{"formula": "Pt1 Ta5", "sg": "C2/m", "xc": "hybrid DFT (HSE06)", "unit cell volume [Å³]": 209.4, "number of formula units Z": 2, "volume per atom [Å³]": 17.45}
{"formula": "Ir1 Ru7 W2", "sg": "P3m1", "xc": "SevenNet-0 (machine-learned potential)", "unit cell volume [Å³]": 146.1, "number of atoms in the cell": 10}
{"formula": "Ba1 O6 Ti1 W1", "sg": "P312", "xc": "DFT (r2SCAN)", "unit cell volume [Å³]": 133.6, "number of atoms in the cell": 9}
{"formula": "Bi1 Br1 Cd1 Cl5 Rb1", "sg": "P1", "xc": "PET-OMAD-S (machine-learned potential)", "volume of the unit cell [Å³]": 302.5, "number of atoms in the cell": 9}